{"compound": "Cd6PdO8", "space_group": "Fm-3m", "method": "DFT (r2SCAN)", "net magnetic moment [μB per formula unit]": 0.00}